## chromium(II) chloride (space group Pnnm, #58)
PBE0 results
unit cell volume: 149.9 Å³
number of formula units Z: 2